Calculations on chernovite (YAsO4) with DFT (PBEsol) yield a softest optical mode frequency at q = 0 (negative if unstable) of 85.03 cm⁻¹, a mean linear thermal expansivity at 300 K of 3.917 ppm/°C, a Grüneisen coefficient at a temperature of 300 K of 0.665, a constant-pressure heat capacity at 300 K of 111.66 J/(mol K) and an entropy S at T = 298.15 K of 114.84 J/(mol K). When YAsO4 (I41/amd) is measured, the heat capacity is 120.75 J/(mol K) (single crystal, 298.15 K).

With PBEsol, quasi-harmonic to first order, at constant pressure, with the electrons' part, if any, we obtain for Ag3Tl7 (P63mc) a constant-pressure heat capacity at 300 K calculated with PBEsol of 269 J/(mol K).

Calculations on Li (Fm-3m) with DFT (PBEsol) yield a mean linear thermal expansivity at 300 K of 35.82 ppm/°C, a Grüneisen coefficient at a temperature of 300 K of 0.785, a constant-pressure heat capacity at 300 K of 23.46 J/(mol K) and an entropy S at T = 298.15 K of 26.55 J/(mol K). When Li (Im-3m) is measured, the linear thermal expansion coefficient is 46 10⁻⁶/K (298 K), the Grüneisen parameter is 0.93 (thermal expansion) and the heat capacity is 24.77 J/(mol K) (298.15 K). When Li (bcc, Im-3m) is measured, the standard entropy is 28 J/(mol K) (298 K).

Calculations on AlTc3 (P63/mmc) with a learned potential, harmonic, at constant volume, on a structure that the potential relaxed and DFT didn't yield a lattice specific heat C_v at 298 K (harmonic phonons, ML potential) of 92.8 J/(mol K).